Computed values

Q: What does r2SCAN give for L10 PtHg?
A: The cell volume (2 atoms) is 35.50 Å³.

Task: estimate the LDA result for ordered Hg$_{0.75}$Mg$_{0.25}$S$_{0.75}$Se$_{0.25}$ (Pm).
Answer: unit cell volume (8 atoms) 199.9 Å³

Task: estimate the r2SCAN result for Ti$_5$Hg$_4$ (P4/nmm).
Answer: unit cell volume (Z = 2) 336.8 Å³ and volume per atom 18.71 Å³

Q: What does r2SCAN give for Sr$_2$OTe (P4/nmm)?
A: The unit-cell volume is 218.1 Å³, the number of atoms in the cell is 8 and the volume per atom is 27.26 Å³.